Simulation summary

RhZn3 (space group I4/mmm) | r2SCAN meta-GGA | field gradient Vzz (Rh) -0.90 ×10²¹ V/m² | field gradient's asymmetry (Rh) 0.00
AuLuGe (space group P6_3mc) | r2SCAN meta-GGA | elastic constant (C11) 185 GPa | elastic constant (C12) 111 GPa | elastic constant (C13) 61.3 GPa | elastic constant (C33) 147 GPa | elastic constant (C44) 61.5 GPa
silver chromium disulfide (AgCrS2) (space group R3m) | r2SCAN meta-GGA | energy above hull 13 meV/atom | cohesive energy 3.80 eV/atom | density 5.07 g/cm³
Ga in place of Ge at the interface of PtGe2(100) on Ge(001), 1.55×10¹⁴ per cm² | r2SCAN meta-GGA (remark: the Fermi level reaches a band edge; an idealized interface; this method failed its lab check) | shift of the electron barrier (doped less clean) 0.00 eV
TiHf2N4 (space group Pnma) | r2SCAN meta-GGA | calculated least direct gap 1.20 eV
tetragonal germanium dioxide (110)/gold(I) bromide (001) interface, fit 2 | r2SCAN+rVV10 | work of separation 0.242 J/m² | shortest distance across 3.22 Å | interface dipole 0.229 eV
magnesium hafnate (MgHfO3) (space group R3c) | PBE0 | energy of formation -3.29 eV/atom
InBiSeS2 (space group P2_1/m) | HSE06+SOC | undoped conductivity over relaxation time (best conducting, 900 K) 0.0062 ×10¹⁸ per Ω m s | undoped conductivity over relaxation time (second, 900 K) 0.0023 ×10¹⁸ per Ω m s | undoped conductivity over relaxation time (third, 900 K) 0.0010 ×10¹⁸ per Ω m s
copper(100)/tin(IV) fluoride (001) interface, fit 2 | r2SCAN+rVV10 | shortest distance across 2.05 Å | interface dipole -2.39 eV
magnesium metagermanate (MgGeO3) (space group Pbca), germanium antisite on the magnesium site, Wyckoff 8c, x = 0.15, y = 0.12, z = 0.16, in the chemical potential limit that most favors the defect | r2SCAN with HSE06 band edges (remark: further charges may be stable) | formation energy with Fermi level at valence band top (charge +2) -5.07 eV | formation energy with Fermi level at valence band top (charge +1) -1.34 eV | formation energy with Fermi level at valence band top (charge 0) 2.09 eV
MnFePt14 (space group Amm2) | r2SCAN meta-GGA | sizes of spin moments (with spin-orbit coupling, Mn) 4.01 μB | sizes of spin moments (with spin-orbit coupling, Fe) 3.50 μB
Ba2Rh2In3 (space group C2/m) | r2SCAN meta-GGA | colour CIELAB (L*) 75 | colour CIELAB (a*) 0.00 | colour CIELAB (b*) -2 | colour CIELAB (C*) 2
Co2Cr4CAs (space group P-3m1), with the lattice vectors of Cr4Zn2CAs | PET-OMat-S (machine-learned potential) | elastic constant C44 41.43 GPa | Poisson's ratio (Hill average) 0.377 | longitudinal speed of sound in a polycrystal 4.715 km/s | transverse speed of sound in a polycrystal 2.097 km/s | elastic Debye temperature 305.2 K
PtFe7 (space group Im-3m) | r2SCAN meta-GGA | density of states within about 0.2 eV of the Fermi level 0.422 states/eV per atom | spin polarisation near the Fermi level -38.74 % | largest spin moment on one atom 2.929 μB
FrCeCuTe3 (space group Cmcm) | r2SCAN+rVV10 | field gradient Vzz (Fr) 11.6 ×10²¹ V/m² | field gradient's asymmetry (Fr) 0.76 | field gradient Vzz (Cu) -0.32 ×10²¹ V/m² | field gradient's asymmetry (Cu) 0.33 | quadrupole coupling size (Cu) 1.71 MHz | highest NQR line (Cu) 0.869 MHz
Fe7B3 (space group P6_3mc) | r2SCAN meta-GGA | field gradient Vzz (B) -0.58 ×10²¹ V/m² | field gradient's asymmetry (B) 0.22 | quadrupole coupling size (B) 0.566 MHz | highest NQR line (B) 0.285 MHz
YLu7N4Bi4 (space group I-42m) | GGA-PBEsol | energy of formation -1.31 eV/atom
SnTl2As2O6 (space group P-3m1) | r2SCAN+rVV10 | quadrupole coupling size (As) 177 MHz | highest NQR line (As) 88.4 MHz | field gradient Vzz (O) 8.81 ×10²¹ V/m² | field gradient's asymmetry (O) 0.72 | quadrupole coupling size (O) 5.45 MHz | highest NQR line (O) 1.51 MHz
KInSbH (space group R3m), (11-20) surface, 11.3 Å film | DFT-LDA (remark: doubtful: it includes the strain energy of another functional's geometry) | surface energy 0.43 J/m2
GaAlCu2O4 (space group P-3m1), (1,1) superlattice | GGA-PBEsol | static permittivity 10.1
HfPtMnO6 (space group P4_2nm) | r2SCAN+U and HSE06 | strongest infrared line 507 cm-1 | strongest infrared line's intensity 2752 km/mol | total infrared intensity 9270 km/mol | highest polar longitudinal frequency 781 cm-1
Rh2O3(II)-type gallia, under biaxial strain of +0.5% in the (010) plane | GLLB-SC | calculated smallest direct gap 4.771 eV; vs experiment: unstrained Ga2O3 (β, C2/m): smallest direct gap 4.9 eV (ARPES)
PtCuSe4 (space group P2/m) | r2SCAN meta-GGA | elastic constant (C44) 28.8 GPa | elastic constant (C55) 22.3 GPa | elastic constant (C66) 39.0 GPa | elastic constant (C15) -2.1 GPa | elastic constant (C25) -15.2 GPa | elastic constant (C35) -9.9 GPa
KB3S5 (space group P1) | GGA-PBEsol | energy of formation -0.65 eV/atom
C10H15N5O6PbS2 (space group P-1) | r2SCAN+rVV10 | nearest neighbours (C–S) 1.72 Å | nearest neighbours (Pb–N) 2.43 Å
Tl5PaS6 (space group C2/m) | r2SCAN+rVV10 | reflectance (450 nm) 33 % | reflectance (550 nm) 28 % | reflectance (633 nm) 29 % | reflectance (650 nm) 29 %
Ga6V2Hf3 (space group Pmmn) | r2SCAN meta-GGA | shear modulus 85.1 GPa | Young's modulus 208 GPa
Ga2AgBa (space group R-3m) | r2SCAN meta-GGA | field gradient Vzz (Ba) -4.94 ×10²¹ V/m² | field gradient's asymmetry (Ba) 0.00 | quadrupole coupling size (Ba) 28.2 MHz | highest NQR line (Ba) 14.1 MHz | field gradient Vzz (Ag) 8.47 ×10²¹ V/m² | field gradient's asymmetry (Ag) 0.00
MnAgTlI4 (space group I-4) | r2SCAN+SOC | magnetic anisotropy constant 0.45 MJ/m³ | magnetic anisotropy energy 0.76 meV per magnetic atom
Ba2Zn2GePb (space group Amm2) | HSE06 hybrid DFT | density of states within about 0.4 eV of the Fermi level 0.258 states/eV per atom
Rh2MgCaC2 (space group Fmmm) | GGA-PBEsol | volume 14.6 Å³/atom
boron disulfide (BS2) (space group P2_1/c), boron vacancy, atomic position 4e: 0.02, 0.13, 0.25 | r2SCAN+rVV10 with HSE06 band edges | emission width at 300 K (electron capture at charge 0) 0.39 eV